First-principles data

V2O5 (divanadium pentoxide) in Pnma, no. 62
functional: r²SCAN
energy gain on self-trapping of an excess electron: 0.30 eV
depth of the electron polaron state below the conduction band minimum: 0.78 eV

La2MgNi16 in R3m
functional: r²SCAN
maximum magnetic moment on an individual atom: 0.57 Bohr magnetons
saturation magnetization: 0.33 T
unsigned degree of spin polarisation at EF: 67 %
E(lowest non-FM order) − E(FM): 27 meV per magnetic atom

RuCoMnV in F-43m, no. 216
functional: r²SCAN
ε′(633 nm): 22
optical dielectric constant (imaginary part, 633 nm): 41

Tb4Sb3 in I-43d, no. 220, dilute Cu impurity
functional: r2SCAN+rVV10
remark: it replaces Sb
ΔH_soln (at solute saturation): 0.55 eV
ΔV: -7.0 Å³ per solute atom

BiEu2Sb2 in Immm, no. 71, at 2 GPa
functional: N12
DOS within ~0.2 eV of EF: 1.022 states/eV per atom
spin polarization P close to the Fermi level: 64.18 %
largest atomic spin magnetic moment: 6.603 Bohr magnetons

Mn2CaK3Cl9 in P-3m1, no. 164
functional: r2SCAN+U+rVV10
VB1–VB2 splitting in the spin channel of the VBM: 0.00 eV

Ba3In2O6 (001) (I4/mmm) on top of Th3P4 (100) (I-43d)
functional: r2SCAN+rVV10
interfacial work of separation: 1.51 J/m^2
minimum atom–atom distance between film and substrate: 2.11 Å

Y5As2O10Br in C2/m, no. 12
functional: HSE
theoretical Eg^dir: 4.26 eV
theoretical band gap including spin-orbit coupling: 4.12 eV

Cs3Sr2US6 in C2/m
functional: r2SCAN+rVV10
magnetic moment at the U site: 1.21 Bohr magnetons

benitoite-type TlGe3TaO9, at a temperature of 300 K
functional: r²SCAN
third- to second-order force ratio F3/F2 in percent at classical thermal displacements: 15

AlGa5As2Sb4 in Pm, no. 6
functional: GGA-PBEsol
ΔHf: -0.17 eV/atom

Zn2Au2Pd in R-3m, no. 166
functional: r²SCAN
volume: 15.5 Å³ per atom

Nb8Ag in I4/mmm
functional: r²SCAN
lowest Γ-point phonon frequency excluding acoustic modes (imaginary reported as negative): 105.1 cm-1

Mg4Th2Na2KP4N2Cl in I4/mmm, no. 139, (001)-oriented surface
functional: r2SCAN+rVV10
surface energy γ: 0.25 J/m^2

Pt3TiSe8 in P-3m1, no. 164, neutral Se monovacancy (VSe) (site 2 of 4), supercell size: 36 atoms
functional: r2SCAN+D3(BJ)
mean outward NN displacement Δr around the defect: -0.011 Å
greatest distance moved by any host atom: 0.113 Å

InAu4La2Ge3 in P-4m2, no. 115
functional: r²SCAN
magnitude of CQ(In): 225 MHz
highest In NQR frequency: 37.5 MHz